First-principles data

Within HSE03, the manganese platinum germanide Mn2PtGe (space group P4/mmm, #123) (remark: without LO-TO splitting) is found to have a top optical phonon of 233 cm⁻¹.
the potassium strontium titanium phosphide K4Sr2TiP4 (space group Cc, #9) was studied in r2SCAN+rVV10, where its energy of formation equals -0.93 eV per atom.
BaMgSi (space group P4/nmm) was studied in DFT (r2SCAN), where its shear modulus equals 26 GPa and its Young's modulus equals 62 GPa.
Within r2SCAN+U, the lithium chromium chloride Li5CrCl8 (space group Cmmm, #65) is found to have a rms displacement at 298 K (Cl, a) of 0.125 Å, a rms displacement at 298 K (Cl, b) of 0.122 Å and a rms displacement at 298 K (Cl, c) of 0.122 Å.